First-principles data

[DFT-PBEsol] tetragonal Ta4N5 (I4/m, tetragonal): cell volume V (18 atoms) = 198.2 Å³, volume per atom = 11.01 Å³
[PET-OMat-S (machine-learned potential)] AgSbSe (Pnma): unit cell volume (12 atoms) = 362.1 Å³
[r2SCAN+rVV10] orthorhombic PaAgFrSe3 (Cmcm, orthorhombic): unit cell volume (Z = 4) = 748.8 Å³, volume per atom = 31.20 Å³
[r2SCAN+D3] orthorhombic AlY3C3 (Pmma, orthorhombic): unit-cell volume = 248.4 Å³, number of atoms in the cell = 14
[DFT-PBEsol] rhombohedral selenium trioxide (SeO3) (R-3c, rhombohedral): volume of the conventional unit cell (hexagonal axes, Z = 6) = 233.8 Å³, volume per atom = 9.743 Å³
[DFT-PBEsol] tetragonal CuNa2KO2 (I4mm, tetragonal): unit-cell volume = 202.0 Å³, number of formula units Z = 2, volume per atom = 16.84 Å³
[MACE-MPA-0 (machine-learned potential)] rhombohedral NiPt3Ti4Ge4 (R3m, rhombohedral): conventional cell volume (hexagonal axes, 36 atoms) = 624.9 Å³, volume per atom = 17.36 Å³
[DFT-r2SCAN] orthorhombic W2TeSeS2 (Pmn21, orthorhombic): unit cell volume = 257.4 Å³, number of formula units Z = 2
[TPSS] Os2Al3Ga (C2): conventional cell volume = 167.8 Å³, number of formula units Z = 2, volume per atom = 13.98 Å³
[r2SCAN+rVV10] Ba5Ag6C32 (P-3m1): unit cell volume = 626.9 Å³, number of formula units Z = 1, volume per atom = 14.58 Å³
[PET-OMAD-S+D3(BJ) (machine-learned potential)] monoclinic SnCdCu2Se3Te (Cm, monoclinic): unit cell volume = 390.3 Å³, number of formula units Z = 2
[DFT-PBE] hexagonal VTiMgB6 (P-6m2, hexagonal): cell volume V (Z = 1) = 76.68 Å³, volume per atom = 8.520 Å³
[DFT-r2SCAN] trigonal Al6MnC4 (P-3m1, trigonal): unit cell volume (Z = 2) = 277.6 Å³
[r2SCAN+rVV10] cubic bismuth telluroiodide (BiTeI) (F-43m, cubic): cell volume = 1914 Å³, number of formula units Z = 16
[SevenNet-l3i5 (machine-learned potential)] rhombohedral PbB2ZrS6 (R-3, rhombohedral): unit cell volume (hexagonal axes, 30 atoms) = 679.7 Å³, volume per atom = 22.66 Å³
[r2SCAN+rVV10] monoclinic TlGaS2 (C2/c): volume of the unit cell = 1575 Å³, number of atoms in the cell = 64
[r2SCAN+D3(BJ)-ATM] cubic ordered Mg0.25Cd0.75Se (P-43m, cubic): unit cell volume (8 atoms) = 222.6 Å³
[r2SCAN+rVV10] orthorhombic FLiBe (Li2BeF4) (Cmcm, orthorhombic): unit cell volume (28 atoms) = 250.0 Å³
[DFT-PBEsol] tetragonal Zn7STe6 (I-4m2, tetragonal): unit-cell volume (28 atoms) = 744.0 Å³
[DFT-PBE] hexagonal Ti5Sb3 (P63/mcm, hexagonal): cell volume = 306.1 Å³, number of atoms in the cell = 16
[r2SCAN+D4] rhombohedral Al4Au3AgO8 (R-3m, rhombohedral): cell volume (hexagonal axes, 48 atoms) = 528.3 Å³
[DFT-PBE] Hf2Os3Sb2 (R3m): unit cell volume (hexagonal axes, 21 atoms) = 394.4 Å³
[DFT-r2SCAN] trigonal CoNi2S6 (P-3, trigonal): volume of the unit cell (36 atoms) = 538.2 Å³
[GFN1-xTB (tight binding)] Ga6NP4As (P3m1): unit cell volume = 254.2 Å³, number of formula units Z = 1, volume per atom = 21.18 Å³
[DFT (LDA)] AgO2F (C2221): unit-cell volume (Z = 4) = 190.0 Å³
[DFT-PBEsol] tetragonal Al5TaTi4 (P4/mmm, tetragonal): volume of the unit cell = 158.8 Å³, number of formula units Z = 1
[DFT-PBEsol] rhombohedral Al6TeO12 (R-3, rhombohedral): unit-cell volume (hexagonal axes, Z = 3) = 521.0 Å³
[BEEF-vdW] tetragonal GeSiCSn (P-4m2, tetragonal): cell volume V (8 atoms) = 151.5 Å³, volume per atom = 18.94 Å³
[DFT-r2SCAN] triclinic Cu3LaO6 (P-1, triclinic): unit cell volume = 221.8 Å³, number of atoms in the cell = 20
[DFT-HSE06] monoclinic IrSnGaPtS2 (P21, monoclinic): unit-cell volume (12 atoms) = 215.8 Å³
[r2SCAN+SOC] Sc3Sb2Se (Immm): unit cell volume (12 atoms) = 285.1 Å³, volume per atom = 23.76 Å³
[DFT-r2SCAN] rhombohedral Sn4S6SeTe (R3m, rhombohedral): volume of the conventional unit cell (hexagonal axes) = 915.8 Å³, number of formula units Z = 3